Calculated properties

We ran r2SCAN+rVV10 with HSE06 band edges on a Na self-interstitial (Na_i) in SmNa3Br6 (R-3) (remark: further charges may be stable) and found that its zero phonon line (hole capture at charge 0) is 4.45 eV, its relaxation energy (hole capture at charge 0) is 0.67 eV, its mean phonon energy (hole capture at charge 0) is 21 meV, its lower bound on the Huang Rhys factor (hole capture at charge 0) is 31.6, its classical barrier to nonradiative capture (hole capture at charge 0) is 5.30 eV and its emission peak if radiative (hole capture at charge 0) is 3.77 eV.
We ran r2SCAN with HSE06 band edges on Te-site Sb (Sb_Te) in calcium orthotellurate (Ca3TeO6) (P21/c) (remark: further charges may be stable) and found that its zero phonon line (electron capture at charge 0) is 4.07 eV, its relaxation energy (electron capture at charge 0) is 1.20 eV, its mean phonon energy (electron capture at charge 0) is 54 meV, its lower bound on the Huang Rhys factor (electron capture at charge 0) is 22.4, its classical barrier to nonradiative capture (electron capture at charge 0) is 1.71 eV and its emission peak if radiative (electron capture at charge 0) is 2.87 eV.
We ran r2SCAN with HSE06 band edges on Ta vacancy in Li5TaO5 (C2/m) (remark: further charges may be stable) and found that its zero phonon line (hole capture at charge -3) is 2.73 eV, its relaxation energy (hole capture at charge -3) is 1.06 eV, its mean phonon energy (hole capture at charge -3) is 63 meV, its lower bound on the Huang Rhys factor (hole capture at charge -3) is 16.8, its classical barrier to nonradiative capture (hole capture at charge -3) is 0.66 eV and its emission peak if radiative (hole capture at charge -3) is 1.67 eV.
When an O vacancy (V_O) in ilmenite-type magnesium metagermanate is calculated with r2SCAN with HSE06 band edges, the zero phonon line (hole capture at charge +1) is 3.14 eV, the relaxation energy (hole capture at charge +1) is 1.57 eV, the mean phonon energy (hole capture at charge +1) is 52 meV, the lower bound on the Huang Rhys factor (hole capture at charge +1) is 30.5, the classical barrier to nonradiative capture (hole capture at charge +1) is 0.39 eV and the emission peak if radiative (hole capture at charge +1) is 1.56 eV.
We ran r2SCAN+rVV10 with HSE06 band edges on Eu on Ag's site in AgGaSiSe4 (I-4) and found that its zero phonon line (hole capture at charge -1) is 1.81 eV, its relaxation energy (hole capture at charge -1) is 0.59 eV, its mean phonon energy (hole capture at charge -1) is 18 meV, its lower bound on the Huang Rhys factor (hole capture at charge -1) is 32.4, its classical barrier to nonradiative capture (hole capture at charge -1) is 0.63 eV and its emission peak if radiative (hole capture at charge -1) is 1.22 eV.
We ran r2SCAN with HSE06 band edges on O-site F (F_O) in Nb2P4O15 (P21) (Wyckoff site 2a, x = 0.16, y = 0.21, z = 0.32) (remark: further charges may be stable) and found that its zero phonon line (hole capture at charge 0) is 3.88 eV, its relaxation energy (hole capture at charge 0) is 1.06 eV, its mean phonon energy (hole capture at charge 0) is 110 meV, its lower bound on the Huang Rhys factor (hole capture at charge 0) is 9.6 and its emission peak if radiative (hole capture at charge 0) is 2.82 eV.
We ran r2SCAN with HSE06 band edges on a Se self-interstitial (Se_i) in Ga2GeSe (I-42d) and found that its zero phonon line (electron capture at charge +2) is 0.74 eV and its relaxation energy (electron capture at charge +2) is 0.70 eV.
We ran r2SCAN with HSE06 band edges on a S vacancy (V_S) in GaCdPS (R3m) and found that its zero phonon line (electron capture at charge +2) is 1.35 eV, its relaxation energy (electron capture at charge +2) is 0.85 eV, its mean phonon energy (electron capture at charge +2) is 11 meV, its lower bound on the Huang Rhys factor (electron capture at charge +2) is 76.9, its classical barrier to nonradiative capture (electron capture at charge +2) is 0.07 eV and its emission peak if radiative (electron capture at charge +2) is 0.50 eV.
We ran r2SCAN+rVV10 with HSE06 band edges on a Sr vacancy (V_Sr) in Sr4As2O (I4/mmm) (multiplicity 4, Wyckoff letter c, fractional position 0, 0.5, 0) (remark: further charges may be stable) and found that its zero phonon line (electron capture at charge -1) is 1.41 eV, its relaxation energy (electron capture at charge -1) is 0.41 eV, its mean phonon energy (electron capture at charge -1) is 22 meV, its lower bound on the Huang Rhys factor (electron capture at charge -1) is 19.1, its classical barrier to nonradiative capture (electron capture at charge -1) is 0.61 eV and its emission peak if radiative (electron capture at charge -1) is 1.00 eV.
When Be vacancy in CdBe2Se3 (Fdd2) (site 8a at 0 0 0.5) is calculated with r2SCAN with HSE06 band edges (remark: further charges may be stable), the zero phonon line (electron capture at charge -1) is 2.20 eV, the relaxation energy (electron capture at charge -1) is 0.46 eV, the mean phonon energy (electron capture at charge -1) is 38 meV, the lower bound on the Huang Rhys factor (electron capture at charge -1) is 12.3, the classical barrier to nonradiative capture (electron capture at charge -1) is 1.62 eV and the emission peak if radiative (electron capture at charge -1) is 1.73 eV.
We ran r2SCAN with HSE06 band edges on O-site Cl (Cl_O) in monoclinic perovskite bismuth scandate (8f site at (0.16, 0.46, 0.37)) and found that its zero phonon line (hole capture at charge 0) is 3.36 eV, its relaxation energy (hole capture at charge 0) is 1.44 eV, its mean phonon energy (hole capture at charge 0) is 29 meV, its classical barrier to nonradiative capture (hole capture at charge 0) is 0.64 eV, its emission peak if radiative (hole capture at charge 0) is 1.92 eV and its emission width at 300 K (hole capture at charge 0) is 0.67 eV.
We ran r2SCAN+rVV10 with HSE06 band edges on Eu on Cu's site in CuAlTe2 (I-42d) (remark: further charges may be stable) and found that its zero phonon line (hole capture at charge 0) is 1.80 eV, its relaxation energy (hole capture at charge 0) is 0.53 eV, its mean phonon energy (hole capture at charge 0) is 20 meV, its lower bound on the Huang Rhys factor (hole capture at charge 0) is 26.4, its classical barrier to nonradiative capture (hole capture at charge 0) is 0.75 eV and its emission peak if radiative (hole capture at charge 0) is 1.27 eV.
When In-site Sn (Sn_In) in In2CaF8 (C2/m) is calculated with r2SCAN with HSE06 band edges, the zero phonon line (hole capture at charge -1) is 5.18 eV, the relaxation energy (hole capture at charge -1) is 2.00 eV, the mean phonon energy (hole capture at charge -1) is 42 meV, the lower bound on the Huang Rhys factor (hole capture at charge -1) is 47.3, the classical barrier to nonradiative capture (hole capture at charge -1) is 1.26 eV and the emission peak if radiative (hole capture at charge -1) is 3.18 eV.
We ran r2SCAN with HSE06 band edges on O vacancy in Pb2(BO3)Br (P321) (remark: further charges may be stable) and found that its zero phonon line (electron capture at charge +1) is 2.16 eV, its relaxation energy (electron capture at charge +1) is 1.22 eV, its mean phonon energy (electron capture at charge +1) is 29 meV, its lower bound on the Huang Rhys factor (electron capture at charge +1) is 42.4, its classical barrier to nonradiative capture (electron capture at charge +1) is 0.18 eV and its emission peak if radiative (electron capture at charge +1) is 0.94 eV.
When S-site Cl (Cl_S) in Al4P6S18 (C2) (multiplicity 4, Wyckoff letter c, fractional position 0.08, 0.02, 0.76) is calculated with r2SCAN+rVV10 with HSE06 band edges (remark: further charges may be stable), the zero phonon line (hole capture at charge -1) is 1.80 eV, the relaxation energy (hole capture at charge -1) is 0.57 eV, the mean phonon energy (hole capture at charge -1) is 31 meV, the lower bound on the Huang Rhys factor (hole capture at charge -1) is 18.2, the classical barrier to nonradiative capture (hole capture at charge -1) is 0.66 eV and the emission peak if radiative (hole capture at charge -1) is 1.23 eV.
We ran r2SCAN with HSE06 band edges on O-site C (C_O) in CdSO4·H2O (P21/c) (4e (0.11, 0.74, 0.61)) and found that its zero phonon line (electron capture at charge +1) is 2.87 eV, its relaxation energy (electron capture at charge +1) is 1.25 eV, its mean phonon energy (electron capture at charge +1) is 104 meV, its classical barrier to nonradiative capture (electron capture at charge +1) is 0.53 eV, its emission peak if radiative (electron capture at charge +1) is 1.63 eV and its emission width at 300 K (electron capture at charge +1) is 0.86 eV.
We ran r2SCAN+rVV10 with HSE06 band edges on Sn-site Al (Al_Sn) in berndtite (tin disulfide) (P-3m1) and found that its zero phonon line (electron capture at charge 0) is 1.61 eV, its relaxation energy (electron capture at charge 0) is 0.64 eV, its mean phonon energy (electron capture at charge 0) is 31 meV, its lower bound on the Huang Rhys factor (electron capture at charge 0) is 20.9, its classical barrier to nonradiative capture (electron capture at charge 0) is 0.37 eV and its emission peak if radiative (electron capture at charge 0) is 0.98 eV.
When O on F's site in YF3 (P63/m) is calculated with r2SCAN with HSE06 band edges, the zero phonon line (electron capture at charge 0) is 6.25 eV, the relaxation energy (electron capture at charge 0) is 1.91 eV, the mean phonon energy (electron capture at charge 0) is 43 meV, the lower bound on the Huang Rhys factor (electron capture at charge 0) is 44.9, the classical barrier to nonradiative capture (electron capture at charge 0) is 2.47 eV and the emission peak if radiative (electron capture at charge 0) is 4.34 eV.
We ran r2SCAN with HSE06 band edges on Sb on Ge's site in Hf3GeO8 (I-42m) and found that its zero phonon line (hole capture at charge -1) is 3.87 eV, its relaxation energy (hole capture at charge -1) is 1.15 eV, its mean phonon energy (hole capture at charge -1) is 68 meV, its lower bound on the Huang Rhys factor (hole capture at charge -1) is 16.9, its classical barrier to nonradiative capture (hole capture at charge -1) is 1.62 eV and its emission peak if radiative (hole capture at charge -1) is 2.73 eV.
We ran r2SCAN+rVV10 with HSE06 band edges on an In vacancy (V_In) in AlInMgTe4 (I-4) (remark: further charges may be stable) and found that its zero phonon line (electron capture at charge 0) is 1.13 eV, its relaxation energy (electron capture at charge 0) is 0.64 eV, its mean phonon energy (electron capture at charge 0) is 17 meV, its lower bound on the Huang Rhys factor (electron capture at charge 0) is 38.8, its classical barrier to nonradiative capture (electron capture at charge 0) is 0.09 eV and its emission peak if radiative (electron capture at charge 0) is 0.49 eV.
We ran r2SCAN+rVV10 with HSE06 band edges on H at an interstitial site (H_i) in AgLaSrSe2S (Cmcm) and found that its zero phonon line (electron capture at charge 0) is 1.18 eV, its relaxation energy (electron capture at charge 0) is 0.58 eV, its mean phonon energy (electron capture at charge 0) is 37 meV, its lower bound on the Huang Rhys factor (electron capture at charge 0) is 15.9, its classical barrier to nonradiative capture (electron capture at charge 0) is 0.16 eV and its emission peak if radiative (electron capture at charge 0) is 0.60 eV.
When a vanadium-on-Sc antisite in zircon scandium vanadate is calculated with HSE06 hybrid DFT (remark: further charges may be stable), the zero phonon line (electron capture at charge +1) is 2.35 eV, the relaxation energy (electron capture at charge +1) is 0.87 eV, the mean phonon energy (electron capture at charge +1) is 93 meV, the classical barrier to nonradiative capture (electron capture at charge +1) is 0.62 eV, the emission peak if radiative (electron capture at charge +1) is 1.47 eV and the emission width at 300 K (electron capture at charge +1) is 0.69 eV.
When Zr on Sc's site in Y3ScO6 (Ia-3) is calculated with r2SCAN with HSE06 band edges (remark: further charges may be stable), the zero phonon line (hole capture at charge 0) is 4.51 eV, the relaxation energy (hole capture at charge 0) is 0.96 eV, the mean phonon energy (hole capture at charge 0) is 64 meV, the lower bound on the Huang Rhys factor (hole capture at charge 0) is 15.0, the classical barrier to nonradiative capture (hole capture at charge 0) is 3.26 eV and the emission peak if radiative (hole capture at charge 0) is 3.55 eV.
We ran r2SCAN with HSE06 band edges on a Se vacancy (V_Se) in CuY3GeSe7 (P63) (multiplicity 6, Wyckoff letter c, fractional position 0.09, 0.57, 0.75) (remark: further charges may be stable) and found that its zero phonon line (electron capture at charge +2) is 1.21 eV and its classical barrier to nonradiative capture (electron capture at charge +2) is 0.03 eV.
We ran r2SCAN with HSE06 band edges on Ca-site Na (Na_Ca) in cotunnite-type calcium fluoride (remark: further charges may be stable) and found that its zero phonon line (electron capture at charge 0) is 7.49 eV, its relaxation energy (electron capture at charge 0) is 2.83 eV, its mean phonon energy (electron capture at charge 0) is 52 meV, its lower bound on the Huang Rhys factor (electron capture at charge 0) is 54.3, its classical barrier to nonradiative capture (electron capture at charge 0) is 1.92 eV and its emission peak if radiative (electron capture at charge 0) is 4.66 eV.
When a S self-interstitial (S_i) in In2Se2S (I41md) is calculated with r2SCAN+rVV10 with HSE06 band edges, the zero phonon line (hole capture at charge -2) is 1.52 eV, the relaxation energy (hole capture at charge -2) is 0.66 eV, the mean phonon energy (hole capture at charge -2) is 11 meV, the lower bound on the Huang Rhys factor (hole capture at charge -2) is 58.6, the classical barrier to nonradiative capture (hole capture at charge -2) is 0.28 eV and the emission peak if radiative (hole capture at charge -2) is 0.86 eV.
We ran r2SCAN with HSE06 band edges on interstitial O in ilmenite-type ZnTiO3 (R-3) and found that its zero phonon line (electron capture at charge +1) is 3.66 eV.
When a F vacancy (V_F) in cubic potassium hexafluoroantimonate is calculated with r2SCAN with HSE06 band edges (remark: By its imaginary polar vibration the perfect crystal would distort at 0 K, and these numbers are for the undistorted form), the zero phonon line (hole capture at charge 0) is 4.57 eV, the relaxation energy (hole capture at charge 0) is 2.42 eV, the mean phonon energy (hole capture at charge 0) is 41 meV, the classical barrier to nonradiative capture (hole capture at charge 0) is 0.48 eV, the emission peak if radiative (hole capture at charge 0) is 2.15 eV and the emission width at 300 K (hole capture at charge 0) is 0.91 eV.
We ran r2SCAN with HSE06 band edges on a Mg self-interstitial (Mg_i) in ordered Mg0.75Zn0.25S (P-43m) (remark: further charges may be stable) and found that its zero phonon line (hole capture at charge 0) is 3.28 eV, its relaxation energy (hole capture at charge 0) is 1.23 eV, its mean phonon energy (hole capture at charge 0) is 25 meV, its lower bound on the Huang Rhys factor (hole capture at charge 0) is 49.1, its classical barrier to nonradiative capture (hole capture at charge 0) is 0.86 eV and its emission peak if radiative (hole capture at charge 0) is 2.06 eV.
We ran HSE06 hybrid DFT on Mo-site Sb (Sb_Mo) in molybdite (molybdenum(VI) oxide) and found that its zero phonon line (hole capture at charge -1) is 2.31 eV, its relaxation energy (hole capture at charge -1) is 1.08 eV, its mean phonon energy (hole capture at charge -1) is 74 meV, its lower bound on the Huang Rhys factor (hole capture at charge -1) is 14.6, its classical barrier to nonradiative capture (hole capture at charge -1) is 0.35 eV and its emission peak if radiative (hole capture at charge -1) is 1.23 eV.
We ran r2SCAN with HSE06 band edges on an O self-interstitial (O_i) in C-type dysprosia and found that its zero phonon line (electron capture at charge 0) is 3.50 eV and its relaxation energy (electron capture at charge 0) is 3.75 eV.
We ran r2SCAN with HSE06 band edges on Mn on Ca's site in CaCN2 (R-3m) and found that its zero phonon line (electron capture at charge +1) is 3.69 eV.